| formula | symmetry | theory | remark | result |
|---|---|---|---|---|
| CsSmSiS$_4$ | P2$_1$2$_1$2$_1$ | r²SCAN+rVV10 and r²SCAN | signs depend on the cell's orientation | piezoelectric stress coefficient e$_{14}$ -0.01 C m⁻²; piezoelectric stress coefficient e$_{25}$ 0.02 C m⁻²; piezoelectric stress coefficient e$_{36}$ -0.04 C m⁻² |
| Cd4SeS3 | Pmn21 | r²SCAN+rVV10 and r²SCAN | signs depend on the cell's orientation | piezoelectric stress coefficient e$_{15}$ 0.20 C m⁻²; piezoelectric stress coefficient e$_{24}$ 0.20 C m⁻²; piezoelectric stress coefficient e$_{31}$ 0.24 C m⁻²; piezoelectric stress coefficient e$_{32}$ 0.25 C m⁻²; piezoelectric stress coefficient e$_{33}$ -0.45 C m⁻² |